DFT results

Calculations on Ca4Al6S13 (I-43m) with DFT (r2SCAN) yield a cell volume V of 1291 Å³, a number of atoms in the cell of 46 and a volume per atom of 28.07 Å³.
Calculations on Ac$_5$BaSb$_2$Te$_4$ (P4/mmm, No. 123) with r2SCAN+rVV10 yield a cell volume V of 460.7 Å³, a number of atoms in the cell of 12 and a volume per atom of 38.39 Å³.
Calculations on BeCd$_{16}$S$_8$Se$_{16}$Zn$_7$ (Pm, No. 6) with HSEsol yield a unit cell volume (48 atoms) of 1172 Å³ and a volume per atom of 24.42 Å³.
With DFT (LDA), we obtain for beta-BeO a volume of the unit cell (8 atoms) of 56.38 Å³.
With DFT (PBEsol), we obtain for AlMnO$_3$ (R$\bar{3}$, No. 148) (remark: not the ground state) a volume of the unit cell (hexagonal axes) of 278.4 Å³ and a number of atoms in the cell of 30.
Calculations on CrNa$_6$P$_4$ (P6$_3$mc, No. 186) with DFT (r2SCAN) yield a cell volume of 490.6 Å³ and a number of formula units Z of 2.
With r2SCAN+D3(BJ), we obtain for Br$_3$Rh (C2/m, No. 12) a cell volume V of 416.8 Å³ and a number of atoms in the cell of 16.
Calculations on C15 Co$_2$Nb with DFT (LDA) yield a cell volume V (Z = 8) of 286.1 Å³ and a volume per atom of 11.92 Å³.
Calculations on claudetite (As$_2$O$_3$) with SCAN yield a conventional cell volume (Z = 4) of 320.4 Å³ and a volume per atom of 16.02 Å³.
Calculations on γ2′-AuCd with PET-MAD-S 1.6 (machine-learned potential) yield a conventional cell volume (4 atoms) of 75.29 Å³.
Calculations on CoNaO$_4$Ti (P2$_1$/m, No. 11) with DFT (r2SCAN) yield a unit-cell volume (28 atoms) of 318.4 Å³ and a volume per atom of 11.37 Å³.
Calculations on GaIn$_3$Sb$_2$ (P$\bar{3}$m1, No. 164) with hybrid DFT (HSE06) yield a volume of the conventional unit cell of 155.5 Å³, a number of formula units Z of 1 and a volume per atom of 25.91 Å³.
With hybrid DFT (HSE06), we obtain for Au$_4$HfMg$_2$ScSr$_2$ (C222, No. 21) a unit cell volume (20 atoms) of 492.5 Å³.
With DFT (r2SCAN), we obtain for Al$_6$CaNa$_2$ (P$\bar{3}$m1, No. 164) a unit-cell volume of 373.7 Å³ and a number of atoms in the cell of 18.
Calculations on AlLuSe$_3$ (C2/m, No. 12) with DFT (PBE) yield a unit cell volume (Z = 4) of 490.9 Å³.
Calculations on Ge$_3$PtSr (I4mm, No. 107) with PET-OMat-S (machine-learned potential) yield a unit-cell volume (Z = 2) of 211.5 Å³.
Calculations on TaVN2 (P321) with PET-OMAD-S (machine-learned potential) yield a conventional cell volume of 123.3 Å³, a number of atoms in the cell of 12 and a volume per atom of 10.27 Å³.
Calculations on AsGaIn$_4$P$_4$ (Imm2, No. 44) with hybrid DFT (HSE06) yield a unit-cell volume of 501.9 Å³ and a number of atoms in the cell of 20.
With DFT (PBEsol), we obtain for Al$_2$OTi$_6$ (Fm$\bar{3}$m, No. 225) a cell volume of 528.3 Å³ and a number of formula units Z of 4.
With EAM (force field), we obtain for B2 PtAl (Pm-3m) a cell volume V of 30.84 Å³ and a number of formula units Z of 1.
Calculations on BrN$_3$Pb (P2$_1$/m, No. 11) with PET-OMAD-S (machine-learned potential) yield a volume of the conventional unit cell of 178.1 Å³ and a number of atoms in the cell of 10.
Calculations on Rb2PbBr4 (C2/m) with DFT (r2SCAN) yield a unit cell volume of 524.8 Å³ and a number of formula units Z of 2.
Calculations on Ta3MoRu10Co2 (I4/mmm) with DFT (PBEsol) yield a volume of the unit cell of 440.7 Å³ and a number of atoms in the cell of 32.
Calculations on Ag$_2$AlTi (Fm$\bar{3}$m, No. 225) with DFT (PBEsol) yield a cell volume (16 atoms) of 257.7 Å³.
With DFT (r2SCAN), we obtain for CCo$_3$Nb$_3$ (Fd$\bar{3}$m, No. 227) a cell volume V (112 atoms) of 1472 Å³.
Calculations on B$_2$TaW (Pmc2$_1$, No. 26) with DFT (r2SCAN) yield a unit cell volume of 86.16 Å³, a number of formula units Z of 2 and a volume per atom of 10.77 Å³.
With PET-OMAD-S (machine-learned potential), we obtain for Ta$_5$Zr$_2$ (I4/mmm, No. 139) a cell volume (14 atoms) of 264.4 Å³.
With BLYP, we obtain for HfMo$_2$N (Cmmm, No. 65) a cell volume of 121.8 Å³, a number of atoms in the cell of 8 and a volume per atom of 15.22 Å³.
Calculations on C$_2$MgN$_4$Pb (C2/m, No. 12) with DFT (PBE) yield a conventional cell volume (Z = 2) of 227.2 Å³.
Calculations on As$_2$Ga$_3$P (P3m1, No. 156) with DFT (PBE) yield a volume of the unit cell (6 atoms) of 136.6 Å³.
With DFT (LDA), we obtain for GaInSe$_2$ (P$\bar{6}$m2, No. 187) a volume of the unit cell of 204.2 Å³ and a number of formula units Z of 2.
Calculations on calcite (CCaO$_3$) with DFT (PBE) yield a cell volume V (hexagonal axes, 30 atoms) of 379.9 Å³ and a volume per atom of 12.66 Å³.